Compound & Space group & Theory & Remark & Result \\
\hline
tetragonal SrMg$_{2}$Ga$_{2}$N$_{4}$ & P4/m & r2SCANh & - & magnetic moment 0.00 μB/formula unit \\
orthorhombic Gd$_{3}$Si$_{2}$O$_{8}$Br & Ima2 & r²SCAN & - & total magnetic moment 0.00 μB/formula unit \\
orthorhombic V$_{3}$Au$_{5}$ & Amm2 & PBEsol & doubtful; another spin order may be lower & magnetic moment per formula unit 2.03 μB \\
hexagonal aluminum monotelluride & P6$_{3}$/mmc & HSE06+D3 & - & total spin moment 0.00 μB/formula unit \\
LuCuZnAs2 & P3m1 & r²SCAN & - & net magnetic moment 0.00 μB per formula unit \\
NiWO4 & P312 & r2SCAN+U & the magnetic order is undecided & net magnetic moment 0.67 μB per formula unit \\
orthorhombic sodium metasilicate & Cmc2$_{1}$ & r2SCAN0 & - & total spin moment 0.00 μB/formula unit \\
tetragonal V$_{11}$ReSi$_{4}$ & P$\bar{4}$2m & r²SCAN & - & total spin moment 0.00 μB/formula unit \\
NaBaAgC4 & R3m & r²SCAN & - & total magnetic moment per formula unit 0.00 Bohr magnetons \\
Cu4AgBe3 & P4/mmm & r²SCAN & - & total spin moment per formula unit 0.00 μB \\
hexagonal K$_{6}$PbSe$_{4}$ & P6$_{3}$mc & r2SCAN+rVV10 & - & total spin moment 0.00 μB/formula unit \\
FeCoNi2 & Pmmm & PBEsol & another spin order may be lower & magnetic moment 5.55 μB/formula unit \\
monoclinic Y$_{2}$HfS$_{5}$ & C2/m & r²SCAN & - & total magnetic moment per formula unit 0.00 Bohr magnetons \\
Mn3Cu2Cd3 & Immm & r²SCAN & another spin order may be lower & total spin moment per formula unit 12.12 μB \\
Sr3Pd4In4 & I-43m & r²SCAN & - & net moment per formula unit 0.00 μB \\
In2IBr & Pmma & optB86b-vdW & - & total magnetic moment per formula unit 0.00 μB \\